## orthorhombic Sc2ZrP3 (No. 62)
r2SCAN results
energy above the ground-state hull: 0.0 meV atom⁻¹
E_coh per atom: 5.65 eV atom⁻¹
total DOS at the Fermi energy: 0.23 per eV per atom
bare electronic specific heat coefficient γ: 3.24 mJ/(mol K²)
density: 4.07 g/cm³

## orthorhombic Ba2PdSi (No. 38)
r2SCAN results
energy above the ground-state hull: 48 meV atom⁻¹
E_coh per atom: 3.79 eV atom⁻¹
total DOS at the Fermi energy: 0.46 per eV per atom
bare electronic specific heat coefficient γ: 4.28 mJ/(mol K²)
density: 5.33 g/cm³

## Co3Al2Ga (P-3m1)
PBEsol results
mean coefficient of linear thermal expansion at T = 300 K: 9.855 ×10⁻⁶ K⁻¹
Grüneisen coefficient at a temperature of 300 K: 1.782
isobaric heat capacity Cp at T = 300 K: 135.90 J/(mol K)
S_298.15: 143.34 J/(mol K)

## tetragonal V2CrRh (No. 123)
r2SCAN results
energy above the ground-state hull: 72 meV atom⁻¹
E_coh per atom: 4.79 eV atom⁻¹
total DOS at the Fermi energy: 0.80 per eV per atom
bare electronic specific heat coefficient γ: 7.52 mJ/(mol K²)
density: 7.91 g/cm³

## orthorhombic FeIr2 (No. 63)
r2SCAN results
energy above the ground-state hull: 52 meV atom⁻¹
E_coh per atom: 6.39 eV atom⁻¹
total DOS at the Fermi energy: 0.81 per eV per atom
bare electronic specific heat coefficient γ: 5.70 mJ/(mol K²)
density: 17.91 g/cm³
SOC-corrected formation energy: -0.094 eV atom⁻¹

## tetragonal Y2Ni3PdGa4 (No. 115)
r2SCAN results
energy above the ground-state hull: 19 meV atom⁻¹
E_coh per atom: 4.43 eV atom⁻¹
total DOS at the Fermi energy: 0.58 per eV per atom
bare electronic specific heat coefficient γ: 13.7 mJ/(mol K²)
density: 7.46 g/cm³

## monoclinic MgSc5S6 (No. 12)
r2SCAN results
energy above the ground-state hull: 44 meV atom⁻¹
E_coh per atom: 5.30 eV atom⁻¹
total DOS at the Fermi energy: 0.38 per eV per atom
bare electronic specific heat coefficient γ: 10.7 mJ/(mol K²)
density: 3.46 g/cm³

## tetragonal SrMo2SiGeC (No. 99)
PBEsol+DMFT results
Sommerfeld coefficient γ: 8.736 mJ/(mol K²)